Calculated properties

compound; functional; remark; result
Cmcm BaZnOS(110) with a P4₂/mnm SnO₂(110) overlayer; r²SCAN+rVV10; -; "work of separation (WoS) 2.02 J/m2; shortest interatomic distance across the interface 2.07 angstrom; interface dipole potential 1.65 eV"
P2₁/m ZrS₃(001) with an I4/m Nb₅Se₄(110) overlayer; r²SCAN+rVV10; this method failed a lab check: work of separation; work of separation (WoS) 0.735 J/m2
Pd(001) on In2O3(01−12) (corundum structure); r²SCAN+rVV10; this method failed a lab check: a work of adhesion's change between two substrates; "interfacial cleavage energy 1.87 J/m2; effective work of adhesion min(W_sep, 2γ_metal) 1.87 J/m2; contact angle θ 96.2 deg"
Mo(110)/V-terminated V₂AlC(0001) interface; r²SCAN+rVV10; this method failed its lab check; "interfacial cleavage energy 6.12 J/m2; effective work of adhesion min(W_sep, 2γ_metal) 6.12 J/m2; contact angle θ 35 deg"
I-4 Cu₂ZnSnS₄(100) with a Fd-3m HfW₂(100) overlayer; r²SCAN+rVV10; this method failed a lab check: work of separation; work of separation (WoS) 3.81 J/m2
Pm-3m ZrRu(110) on Fm-3m BaS(100), fit 2; r²SCAN+rVV10; this method failed a lab check: work of separation; work of separation (WoS) 1.23 J/m2
Pnma MoO₃(100) with a F-43m CdSe(110) overlayer, coincidence cell 2; r²SCAN+rVV10; -; "work of separation (WoS) 0.199 J/m2; shortest interatomic distance across the interface 2.69 angstrom; interface dipole potential -0.596 eV"
P4₂/mnm TiO₂(110) with an I4/mmm In(101) overlayer; r²SCAN+rVV10; this method failed a lab check: work of separation; work of separation (WoS) 0.654 J/m2
Pmc2₁ ScAlN₂(100) [wurtzite (11-20)] with a Pca2₁ ZrO₂(210) overlayer, coincidence cell 3; r²SCAN+rVV10; -; "work of separation (WoS) 2.01 J/m2; shortest interatomic distance across the interface 1.81 angstrom; interface dipole potential -0.741 eV"
Pbam Bi₂Al₄O₉(100) with an I4/mmm MoSi₂(001) overlayer; r²SCAN+rVV10; this method failed a lab check: work of separation; work of separation (WoS) 0.24 J/m2
I4₁/a CaZnF₄(112) with a P6₃/mmc Pr(0001) overlayer; r²SCAN+rVV10; this method failed a lab check: work of separation; work of separation (WoS) 1.71 J/m2
Fm-3m CaO(100) with a R-3m PdCoO₂(0001) overlayer; r²SCAN+rVV10; this method failed a lab check: work of separation; work of separation (WoS) 1.61 J/m2
Pm-3m PbTiO3(110) on P21/c LaTaO4(001), fit 2; r²SCAN+rVV10; -; "work of separation (WoS) 1.59 J/m2; shortest interatomic distance across the interface 2.08 angstrom; interface dipole potential -0.489 eV"
P-3m1 MgCl2(0001) on P4/nmm LaOF(101); r²SCAN+rVV10; -; "work of separation (WoS) 0.222 J/m2; shortest interatomic distance across the interface 3.03 angstrom; interface dipole potential -0.204 eV"
P-3m1 PtTe₂(0001) with a Fm-3m Cu(110) overlayer; r²SCAN+rVV10; -; "work of separation (WoS) 1.49 J/m2; shortest interatomic distance across the interface 2.60 angstrom; work function of Cu minus that of PtTe₂ 0.06 eV"
P2₁/m Zn₃Mo₂O₉(001) with a Fm-3m Au(111) overlayer; r²SCAN+rVV10; this method failed a lab check: work of separation; work of separation (WoS) 0.666 J/m2
F-43m AlSb(110) with a Fm-3m KCl(110) overlayer, coincidence cell 2; r²SCAN+rVV10; -; "work of separation (WoS) 0.618 J/m2; shortest interatomic distance across the interface 2.43 angstrom; interface dipole potential -2.52 eV"
Pna2₁ MgSiN₂(010) with a Fd-3m Gd₂Ti₂O₇(100) overlayer; r²SCAN+rVV10; -; "work of separation (WoS) 1.75 J/m2; shortest interatomic distance across the interface 1.72 angstrom; interface dipole potential -1.42 eV"
P-4m2 Si₃Ge(110) [diamond structure (100)] with a Fd-3m Ge(100) overlayer, coincidence cell 2; r²SCAN+rVV10; -; "interfacial separation energy per unit area 2.77 J/m2; shortest interatomic distance across the interface 2.38 angstrom"
Pt₃Sn(111)/PbO(001) interface; r²SCAN+rVV10; this method failed a lab check: a work of adhesion's change between two substrates; "interfacial cleavage energy 0.79 J/m2; effective work of adhesion min(W_sep, 2γ_metal) 0.79 J/m2; contact angle θ 122 deg"
F-43m InP(110) with a Pnma MgB₄(101) overlayer, coincidence cell 3; r²SCAN+rVV10; -; "work of separation (WoS) 1.57 J/m2; shortest interatomic distance across the interface 1.95 angstrom; interface dipole potential -1.46 eV"
Be(0001)/Zr-terminated Zr₂SnC(0001) interface; r²SCAN+rVV10; this method failed its lab check; "interfacial cleavage energy 4.00 J/m2; effective work of adhesion min(W_sep, 2γ_metal) 3.99 J/m2; contact angle θ 0 deg"
P6₃/mmc WSe₂(0001) with an I4/mmm Bi₂O₂Se(112) overlayer; r²SCAN+rVV10; -; "work of separation (WoS) 0.37 J/m2; shortest interatomic distance across the interface 3.36 angstrom; interface dipole potential 0.02 eV"
C2/c Nb₂O₅(100) with a Fm-3m Cu(110) overlayer; r²SCAN+rVV10; this method failed a lab check: work of separation; work of separation (WoS) 1.04 J/m2